At the r²SCAN level, Ta2Nb10RuAu3 (Pmmm) shows a Ta 5d PDOS per atom integrated over occupied states of 3.9, a normalized first moment of the occupied Ta 5d projected density of states about E_F of -2.24 eV, a Nb 4d PDOS per atom integrated over occupied states of 4.3, a normalized first moment of the occupied Nb 4d projected density of states about E_F of -2.15 eV, a Ru 4d PDOS per atom integrated over occupied states of 7.2 and a normalized first moment of the occupied Ru 4d projected density of states about E_F of -2.82 eV.
According to HSE, hole-type charge carriers in RbNdSe2 (R-3m) has a Seebeck coefficient (1e+18 cm⁻³ doping, 600 K) of 635 μV/K, a Seebeck coefficient (1e+19 cm⁻³ doping, 600 K) of 437 μV/K, a Seebeck coefficient (1e+20 cm⁻³ doping, 600 K) of 245 μV/K and a Seebeck coefficient (1e+21 cm⁻³ doping, 600 K) of 95 μV/K.
According to r²SCAN, the orthorhombic MgSiN2 (010) surface (outermost layer N, subsurface MgSi) has a change in distance of the outermost N atoms from the slab midplane on relaxation of -0.02 angstrom.
According to OFR2, the ZrRhGe (010) surface (Pnma) (8.0 Å thick layer) has an electron work function of 4.26 eV.
According to r2SCAN+rVV10, TlInP2S6 (P-1) has an energy above the convex hull of 0.0 meV atom⁻¹, a crystal binding energy relative to isolated atoms of 3.56 eV/atom, a density of 4.03 g cm⁻³ and a SOC-corrected formation energy of -0.490 eV/atom.
According to HSE, Hg4CdSe5 (P3m1) has a theoretical band gap of 0.09 eV.
According to r²SCAN, Ni2AgGa2 (P4/mbm) has a real relative permittivity (n² − k²) at 633 nm of 3.4 and an absorptive part ε_2 of the complex permittivity for 633 nm light of 16.
According to r2SCAN shifted to the HSE06 gap, perovskite RbPdF3 has a long-wavelength refractive index of 1.88, a high-frequency dielectric constant of 3.52, a refractive index at 589 nm of 1.98, an Abbe's number of 10, an optical absorption edge at 1 μm⁻¹ (direct transitions only) of 4.03 eV and a theoretical energy difference ΔE (absorption onset minus band gap) of 0.42 eV.
According to HSE, Rb3Cu2Br5Cl2 (I4/mmm) has a theoretical band gap of 0.00 eV.
At the r²SCAN level, Zr5PdZn4 (P4/mmm) shows a Bader partial charge averaged over Zr sites of 1.18 e, a Bader partial charge averaged over Pd sites of -1.53 e and a Bader partial charge averaged over Zn sites of -1.09 e.
According to r²SCAN, K3ErSi2O7 (P63/mcm) (remark: 4f levels left out) has an energy above the convex hull of 0.0 meV atom⁻¹ and a density of 3.80 g cm⁻³.
At the r²SCAN level, the BaAg (001) surface (Pnma) (outermost layer Ag, subsurface Ba) shows a change in distance of the outermost Ag atoms from the slab midplane on relaxation of -0.38 angstrom.
According to r2SCAN+rVV10, Mo(110) on HfSiO4(101) (zircon structure) (remark: this method failed a lab check: a work of adhesion's change between two substrates) has a work of separation of 1.73 J m⁻², a W_ad (capped at 2γ_metal) of 1.73 J m⁻² and an equilibrium contact angle of 119 deg.
At the r²SCAN level, La2O2S (P63/mmc) shows an energy above the convex hull of 29 meV atom⁻¹, a crystal binding energy relative to isolated atoms of 6.73 eV/atom and a density of 5.68 g cm⁻³. In experiments on La2O2S (hexagonal, P-3m1), the density is 5.81 g/cm³.
According to MS-PBEl, Cu4ZnSn (F-43m) has a DOS within ~0.4 eV of E_F of 0.255 states/eV per atom.
According to r²SCAN, MgIr (Pm-3m) has an E_form of -0.29 eV/atom.
At the r²SCAN level, Zr3TiCu2 (P4/mmm) shows a plasma frequency of 3.56 eV, a root mean square (RMS) electron velocity on the Fermi surface of 2.98 ×10⁵ m/s, a ρ·λ of 12.8 ×10⁻¹⁶ Ω m², a smallest intraband plasma frequency of 2.75 eV, a largest principal plasma frequency of 3.90 eV and a resistivity scaling figure of merit ρλ for the best axis of 10.7 ×10⁻¹⁶ Ω m².
According to r²SCAN, Ti6NbAl5 (P2/m) (+1.5% [100]/[010] shear strain) has a DOS within ~0.4 eV of E_F of 0.771 states/eV per atom, a total energy per atom referenced to zero strain of 1.080 meV atom⁻¹ and a shear stress of 1.411 GPa.
According to MACE-MPA-0 (machine-learned potential), YHfPtPd (F-43m) has an E_form of -0.88 eV/atom.
At the r²SCAN level, NiRuGa2 (Fm-3m) shows a Ga 4p PDOS per atom integrated over occupied states of 2.2 and a normalized first moment of the occupied Ga 4p projected density of states about E_F of -4.85 eV.
According to r2SCAN+rVV10, BaN (C2/m) has a mean Ba on-site force constant of 85 N/m and a mean N on-site force constant of 201 N/m.
At the r²SCAN level, Ta2W3Ni4 (I4mm) shows a mean E_vac for a set of vacancies of 2.55 eV.
At the HSE level, RhAuCu4 (F-43m) shows a ν_H of 0.333, a polycrystalline longitudinal elastic wave velocity v_l of 4.435 km/s, a transverse wave speed c_T in a polycrystalline solid of 2.217 km/s and a θ_D from elastic constants of 314.6 K.
According to r2SCAN+rVV10 with HSE06 band edges, InSb(100) (F-43m) on top of NaI(100) (Fm-3m) has a valence band lineup (film measured from the substrate) of 2.61 eV and a conduction band lineup (film measured from the substrate) of -1.77 eV.
At the r²SCAN level, Zr4Co7Ge6 (Im-3m) shows a density of 8.32 g cm⁻³, an energy relative to competing phases of -16 meV atom⁻¹, a crystal binding energy relative to isolated atoms of 5.17 eV/atom and a DOS at E_F of 0.39 per eV per atom.
According to r2SCAN with spin–orbit coupling, Co3Ni12Al (P4/mmm) has a spin magnetization μ₀M of 0.94 T.
According to r²SCAN, MoRh3Zn2 (P4/mmm) has a first-neighbor distance r(Rh–Zn) of 2.57 angstrom and a first-neighbor distance r(Mo–Rh) of 2.70 angstrom.
According to PBEsol+DMFT, Mo2N (P-31m) has a largest long-lived d-shell local moment in the paramagnetic state of 0.086 μ_B, a maximum short-time (τ = 0) d-shell moment of 1.758 μ_B and a quasiparticle mass enhancement 1/Z of 1.139.
According to HSE, Ba5Ti2N6 (P-1) has a theoretical E_g^dir of 2.50 eV and a theoretical E_gap with SO coupling of 2.42 eV.
According to r2SCAN with HSE06 band edges, the hydrogen vacancy in KSrCoH6 (F-43m) has a zero-phonon line energy E_ZPL for capture of an electron by the defect with charge +1 of 2.25 eV, an E_rel (e⁻ capture at q = +1) of 0.84 eV, an average phonon energy ⟨ħω⟩ for electron trapping at a defect of charge +1 of 139 meV, a configuration-coordinate crossing-point barrier for electron capture by the +1 charge state of 0.60 eV and a free-to-bound emission peak (radiative electron capture, initial q = +1) of 1.41 eV.
According to r2SCAN+rVV10, Cd3SbI2Cl (Pm) has an E_form of -0.59 eV/atom.
According to GGA-PBEsol, Cu7Ga (Fm-3m) (remark: without LO-TO splitting) has a maximum zone-center phonon frequency (no LO-TO splitting) of 255 cm⁻¹.